C10H12N2 (P21/c), at a pressure of 2 GPa
functional: r²SCAN+D3(BJ)
longest distance from H to its first shell of neighbours: 1.094 Å
change in volume: -10.59 %